{"compound": "Ga3Hf3Zn(1 0 0) slab", "space_group": "#12", "system": "9.5-Å-thick slab", "method": "r²SCAN", "mean nearest-neighbor separation [Å]": 2.639, "z_max − z_min of the slab's atomic positions [Å]": 9.341, "shortest interatomic distance [Å]": 2.419}